At the r2SCAN level, SrCaNi₂ (space group Amm2) shows a computed energy band gap of 0.00 eV. According to r²SCAN+U, K₅PuF₉ (space group Cmc2₁) has an average volume per atom of 17.1 A^3/atom. According to HSE06, Ag2ZnSi2 (space group C2/m) has a computed energy band gap of 0.00 eV. According to HSE06, InAl₂NSb₂ (space group Imm2) has a computed energy band gap of 0.00 eV. At the MACE-MPA-0 (machine-learned potential) level, Li₃MgO (space group Pm3̄m) (remark: without LO-TO splitting) shows a maximum zone-center phonon frequency (no LO-TO splitting) of 403 cm-1. At the r²SCAN+rVV10 level, bilayer CrCl₃ (space group 12) (remark: this method failed a lab check: normal stiffness) shows an interfacial normal stiffness of 49.3 GPa/nm. At the r²SCAN+U and HSE06 level, Sr2FeNbO6 (space group P21/c) shows a highest longitudinal-optic (LO) polar mode frequency of 761 cm-1. At the r2SCAN level, Zn₂Si₂PAs₃ (space group C2) shows an ε(0) of 12.2. According to r2SCAN, ZnGa2Se2S2 (space group C2) (remark: signs depend on the cell's orientation) has an electronic contribution to the electro-optic coefficient r43 of 2.56 pm/V, an electronic contribution to the electro-optic coefficient r12 of -2.65 pm/V, an electronic contribution to the electro-optic coefficient r32 of 2.57 pm/V, an electronic contribution to the electro-optic coefficient r61 of -2.62 pm/V, an electronic contribution to the electro-optic coefficient r41 of -0.12 pm/V and an electronic contribution to the electro-optic coefficient r63 of -0.12 pm/V. At the r2SCAN level, an YPt₃/Ge (111) Schottky junction shows an interfacial energy of -0.04 J/m^2. At the r2SCAN level, AgAuP₄ (space group Cmmm) shows a minimum P–P interatomic distance of 2.18 angstrom, a dNN(Au–P) of 2.45 angstrom and a dNN(Ag–P) of 2.60 angstrom. According to HSE06, a N-for-S substitution (N_S) in K₃VO₃S (space group P2₁/m) has a transition level ε(+/0) measured from the VBM of 0.89 eV, a transition level ε(+/0) measured down from the CBM of 3.44 eV, a transition level ε(0/−) measured from the VBM of 2.27 eV and a transition level ε(0/−) measured down from the CBM of 2.07 eV. At the r2SCAN level, Ti₂NiB₂ (space group P4/mbm) shows an electric field gradient Vzz at Ti of -2.57 ×10²¹ V/m², a ηQ(Ti) of 0.07, a Ti quadrupolar coupling constant CQ (absolute value) of 15.3 MHz, a highest ν_NQR(Ti) of 3.28 MHz, an electric field gradient Vzz at Ni of -6.31 ×10²¹ V/m² and a ηQ(Ni) of 0.00. According to r²SCAN+U, V(SO₄)F (space group P1̄) has an electron band mass of 6.50 m0. At the HSE06 with spin–orbit coupling level, the interface of Hg₀.₃₁₂₅Mg₀.₆₈₇₅Se with InP, pseudomorphic on InP(110) (remark: this method failed a lab check: barrier for electrons) shows a conduction band step from the first layer to the second layer of 0.041 eV. At the r2SCAN level, Mg₆AgAu₅ (space group Cmmm) shows an Im ε_inter at ħω = 0.5 eV of 45, an Im ε_inter at ħω = 0.75 eV of 25, an Im ε_inter at ħω = 1 eV of 21, an Im ε_inter at ħω = 1.25 eV of 25, an Im ε_inter at ħω = 1.5 eV of 31 and an Im ε_inter at ħω = 2 eV of 13.